First-principles data

trigonal BiLa3S2 [P-3m1, No. 164] by DFT-r2SCAN => a 4.351 Å, c-axis length 10.62 Å, mass density 6.579 g/cm3, avg. NN distance rNN 3.035 Å, separation of the closest pair of atoms 2.993 Å
trigonal MgCeNaBr6 [P-31c, No. 163] by r2SCAN+U => nearest-neighbour Mg–Br distance 2.69 Å, nearest-neighbour Ce–Br distance 2.92 Å, nearest-neighbour Na–Br distance 3.03 Å
monoclinic V2MnSe4 [C2/m, No. 12], temp. 600 K by DFT-r2SCAN => phonon thermal conductivity (κph) 2.1 W m⁻¹ K⁻¹, κ_lat without phonon-isotope scattering 2.1 W m⁻¹ K⁻¹, lattice thermal conductivity at a grain size of 100 nm 1.8 W m⁻¹ K⁻¹, phonon thermal diffusivity Dph 1.0 mm²/s, isochoric volumetric heat capacity 2.03 MJ/(m³ K), heat-capacity-weighted anharmonic phonon linewidth as a percentage of frequency 3.1
orthorhombic NiSc2Si3 [Fmmm, No. 69], (113) surface, spin polarization neglected by DFT-r2SCAN => work function Φ 4.2 eV